Simulation summary

Calculations on Pd_Ni at the NiSi2(110)/Si(110) interface (0.8×10¹⁴ per cm²) with DFT (r2SCAN) (remark: another sort of site lies lower; an idealized interface; this method failed its lab check) yield a ΔE_seg (NiSi2 bulk → interface) of -0.30 eV and an electron Schottky barrier height shift, doped minus undoped of 0.01 eV.
Calculations on Se on Ge's site in K2GeSe3 in P-1 (in the growth that favours it most) with r2SCAN+rVV10 with HSE06 band edges yield a ΔHf (EF = E_VBM + Eg/2) of 1.05 eV.